[vdW-DF-cx] cubic NaSi [Fm-3m, cubic]: volume of the unit cell = 202.5 Å³, number of formula units Z = 4, volume per atom = 25.31 Å³
[rVV10] trigonal GeBi3SbTe7 [P3m1, trigonal]: cell volume V (Z = 1) = 413.1 Å³
[MACE-MPA-0 (machine-learned potential)] tetragonal Li3VO4 [I-42m, tetragonal]: conventional cell volume (Z = 2) = 179.1 Å³
[DFT-PBEsol] rhombohedral HgPbO3 [R-3c, rhombohedral]: unit-cell volume (hexagonal axes) = 423.6 Å³, number of atoms in the cell = 30
[DFT-PBEsol] orthorhombic CuSe2 [Pnnm, orthorhombic]: volume of the conventional unit cell = 113.2 Å³, number of atoms in the cell = 6
[r²SCAN+U] Li6CuV2O6F3 [P-1]: volume of the unit cell = 155.7 Å³, number of atoms in the cell = 18
[DFT-r2SCAN] hexagonal TiCrB4 [P6/mmm, hexagonal]: volume of the unit cell = 49.02 Å³, number of formula units Z = 1
[rev-vdW-DF2] orthorhombic Au2ClI [Amm2, orthorhombic]: conventional cell volume = 185.0 Å³, number of formula units Z = 2